Calculated properties

Within r²SCAN, tetragonal Rb2CuMgF6 in P4/mmm, tetragonal is found to have a Cu magnetic moment of 0.77 μB.
Within r²SCAN, tetragonal LaCoZn2Ga in P4/mmm, tetragonal is found to have a La magnetic moment of 0.10 μB and a Co magnetic moment of 0.78 μB.
Within r²SCAN, orthorhombic LaY2Ni in Pnma, orthorhombic is found to have a La magnetic moment of 0.07 μB, an Y magnetic moment of 0.09 μB and a Ni magnetic moment of 0.06 μB.
tetragonal LaSc3Zn4 in P4/mmm, tetragonal was studied in r²SCAN, where its La magnetic moment equals 0.08 μB.
orthorhombic LaAmS3 in Pnma, orthorhombic was studied in r²SCAN, where its Am magnetic moment equals 5.88 μB.
orthorhombic Co3Ni in Imm2, orthorhombic was studied in r²SCAN, where its Ni magnetic moment equals 0.81 μB.
orthorhombic Co3Pd3Pt2 in Cmmm, orthorhombic was studied in r²SCAN, where its Pt magnetic moment equals 0.41 μB.
tetragonal CoNi2Pt9 in P4/mmm, tetragonal was studied in r²SCAN, where its Co magnetic moment equals 2.30 μB and its Ni magnetic moment equals 1.03 μB.